Computed values

compound & symmetry & theory & result \\
\hline
O8 Re1 Sc1 W1 & P3m1 & r²SCAN+rVV10 & mean Bader basin volume (Sc) 8.5 Å³; mean Bader basin volume (W) 11.4 Å³; mean Bader basin volume (Re) 11.5 Å³; mean Bader basin volume (O) 17.4 Å³ \\
CaGe2P2 & R-3m & r²SCAN+rVV10 & volume 20 Å³ per atom \\
Al3 Cu2 Sr1 & Cmcm & r2SCAN & energy of formation -0.3 eV per atom \\
SrMg3Pt2 & C2/m & r2SCAN & states at Fermi level with spin-orbit coupling 0.38 per eV per atom \\